Calculated properties

With r2SCAN+rVV10, we obtain for triclinic In2(C2O4)(SeO3)2·4H2O in P-1 an electron occupation of the 5s subshell per indium atom of 0.6, an occupied In 5s band centre relative to the VBM of -5.75 eV, an electron occupation of the 5p subshell per indium atom of 0.8, an occupied In 5p band centre relative to the VBM of -4.38 eV, an electron occupation of the 1s subshell per hydrogen atom of 0.4 and an occupied H 1s band centre relative to the VBM of -7.07 eV.

With r2SCAN+rVV10 with HSE06 band edges, we obtain for the Te self-interstitial (Te_i) in zincblende cadmium telluride (at the allowed chemical potentials that minimize its formation energy) a defect formation energy at the valence band maximum (q = +2) of 1.43 eV, a defect formation energy at the valence band maximum (q = +1) of 1.42 eV and a defect formation energy at the valence band maximum (q = 0) of 1.78 eV.

Calculations on orthorhombic Ba2Sb2O7 in Imma (T/K = 600) with r²SCAN yield a lattice thermal conductivity κ_L in the a direction of 1.7 W m-1 K-1, a lattice thermal conductivity along [010] of 1.9 W m-1 K-1 and a c-axis lattice thermal conductivity of 1.6 W m-1 K-1.

With r²SCAN, we obtain for Te on As's site next to Te on As's site in zinc-blende GaAs in F-43m an E_b (positive = bound) for (Te_As-Te_As)^+2 formed from Te_As^+1 + Te_As^+1 of -0.28 eV.

Calculations on monoclinic RbKCO3 in C2/c with r²SCAN yield an electron occupation of the 2p subshell per oxygen atom of 4.9 and an occupied O 2p band centre relative to the VBM of -2.81 eV.

Calculations on Si18.5B13.1Al4.7O63.7 glass with r2SCAN+rVV10 (remark: a learned potential made the glass; the cells have voids; this method failed its lab check; its conductivities tend to be low) yield an AF thermal conductivity at 300 K of 0.827 W m-1 K-1 and a thermal diffusivity α at 300 K of 0.478 mm²/s.

Calculations on triclinic Mn(SO4)F in P-1 with r2SCAN+U yield a net magnetization of 0.57 μB per atom.

With r²SCAN, we obtain for monoclinic BaCaP4O12 in P2_1/c (T/K = 300) a κ_L ∥ b (within one 100 nm grain) of 0.65 W m-1 K-1.